Q: What does PET-OMAD-S (machine-learned potential) give for CdPb3S3Se (space group Pmmm, No. 47)?
A: The unit cell volume is 199.0 Å³, the number of formula units Z is 1 and the volume per atom is 24.88 Å³.

Task: estimate the rSCAN result for rhombohedral germanium monotelluride.
Answer: unit cell volume (hexagonal axes) 169.0 Å³ and number of atoms in the cell 6

Q: What does DFT (r2SCAN) give for NaPt4Si4 (space group I422, No. 97)?
A: The unit cell volume is 317.9 Å³ and the number of formula units Z is 2.

Task: estimate the DFT (r2SCAN) result for Lu2CuRuO6 (space group P21/c).
Answer: unit cell volume (20 atoms) 223.8 Å³

Task: estimate the DFT-PBE result for CdZn3O4 (space group P3m1, No. 156).
Answer: unit cell volume 106.9 Å³, number of formula units Z 1 and volume per atom 13.36 Å³

Task: estimate the DFT (r2SCAN) result for YCr (space group Pbcm, No. 57).
Answer: unit cell volume 1693 Å³ and number of atoms in the cell 72

Task: estimate the DFT (r2SCAN) result for Pd5Pb3 (space group Cmcm, No. 63).
Answer: unit cell volume (32 atoms) 612.2 Å³

Q: What does DFT (r2SCAN) give for CePd2In4 (space group Pnma)?
A: The unit cell volume (Z = 4) is 613.5 Å³.

Q: What does DFT (r2SCAN) give for TiIrCo2 (space group P4/mmm)?
A: The unit cell volume is 49.12 Å³ and the number of atoms in the cell is 4.

Q: What does hybrid DFT (HSE06) give for MnRh2Cd4 (space group P4/mmm, No. 123)?
A: The unit cell volume is 132.4 Å³ and the number of formula units Z is 1.

Task: estimate the DFT-PBEsol result for Ba2LuGaAu2Te6 (space group C2/m, No. 12).
Answer: unit cell volume (24 atoms) 701.6 Å³

Task: estimate the DFT (r2SCAN) result for Y3Pt2Ga9 (space group Immm, No. 71).
Answer: unit cell volume (28 atoms) 511.8 Å³ and volume per atom 18.28 Å³